DFT results

crystal & space group & functional & undoped Seebeck coefficient at 300 K [uV/K] & undoped Seebeck coefficient at 600 K [uV/K] & undoped Seebeck coefficient at 900 K [uV/K] \\
\hline
Bi2Sn4Se7 & C2/m & HSE06 with spin–orbit coupling & -59 & -51 & -43 \\